Calculated properties

Within r2SCAN, AlB2-type scandium diboride is found to have a resistivity at 300 K of a square wire 8 nm wide in r2SCAN of 20.0 μΩ cm.
Within r2SCAN, Ga₃Zn₃Zr₂ (#69) is found to have a resistivity at 300 K of a square wire 8 nm wide in r2SCAN of 30.6 μΩ cm.
Within r2SCAN, TaCaB₄ (#191) is found to have a resistivity at 300 K of a square wire 8 nm wide in r2SCAN of 27.5 μΩ cm.
Within r2SCAN, NiCoSi₄ (#166) is found to have a resistivity at 300 K of a square wire 8 nm wide in r2SCAN of 21.0 μΩ cm.
AlMg₂B₆ (#191) was studied in r2SCAN, where its resistivity at 300 K of a square wire 8 nm wide in r2SCAN equals 14.5 μΩ cm.
TiBeC (P-6m2) was studied in r2SCAN, where its resistivity at 300 K of a square wire 8 nm wide in r2SCAN equals 65.5 μΩ cm.
Mg₂Ca (#227) was studied in r2SCAN, where its resistivity at 300 K of a square wire 8 nm wide in r2SCAN equals 27.6 μΩ cm.
BeNiCoSi₂ (#156) was studied in r2SCAN, where its resistivity at 300 K of a square wire 8 nm wide in r2SCAN equals 19.6 μΩ cm.
Th₂AsS (#194) was studied in r2SCAN, where its resistivity at 300 K of a square wire 8 nm wide in r2SCAN equals 32.9 μΩ cm.
Within r2SCAN, β1-trinickel silicide is found to have a resistivity at 300 K of a square wire 8 nm wide in r2SCAN of 61.6 μΩ cm.
CuTi₂ (#139) was studied in r2SCAN, where its resistivity at 300 K of a square wire 8 nm wide in r2SCAN equals 44.8 μΩ cm.
Within r2SCAN, RuCaGe (#129) is found to have a resistivity at 300 K of a square wire 8 nm wide in r2SCAN of 56.2 μΩ cm.
Within r2SCAN, Al₃Ga₂NiTh₃ (#189) is found to have a resistivity at 300 K of a square wire 8 nm wide in r2SCAN of 87.1 μΩ cm.
Within r2SCAN, Rh2Pd2Be3Al (P4/mmm) is found to have a resistivity at 300 K of a square wire 8 nm wide in r2SCAN of 24.5 μΩ cm.
PtLiH₂ (#123) was studied in r2SCAN, where its resistivity at 300 K of a square wire 8 nm wide in r2SCAN equals 7.1 μΩ cm.
Ir₂KAs₂ (#139) was studied in r2SCAN, where its resistivity at 300 K of a square wire 8 nm wide in r2SCAN equals 44.4 μΩ cm.
Within r2SCAN, Li2PdAu (P4/mmm) is found to have a resistivity at 300 K of a square wire 8 nm wide in r2SCAN of 15.7 μΩ cm.
Within r2SCAN, CuSrAsN (#129) is found to have a resistivity at 300 K of a square wire 8 nm wide in r2SCAN of 25.9 μΩ cm.
Within r2SCAN, Sc₃BBi (#221) is found to have a resistivity at 300 K of a square wire 8 nm wide in r2SCAN of 66.7 μΩ cm.
Within r2SCAN, TiAl3-type InPd₃ is found to have a resistivity at 300 K of a square wire 8 nm wide in r2SCAN of 16.7 μΩ cm.
NiAs-type CoSb (P63/mmc) was studied in r2SCAN, where its resistivity at 300 K of a square wire 8 nm wide in r2SCAN equals 17.9 μΩ cm.
Mg6IrGe2H6 (I4/mmm) was studied in r2SCAN, where its resistivity at 300 K of a square wire 8 nm wide in r2SCAN equals 58.7 μΩ cm.
Be₃Pt₄ (#123) was studied in r2SCAN, where its resistivity at 300 K of a square wire 8 nm wide in r2SCAN equals 13.6 μΩ cm.
Within r2SCAN, NiAs-type SnCu is found to have a resistivity at 300 K of a square wire 8 nm wide in r2SCAN of 17.1 μΩ cm.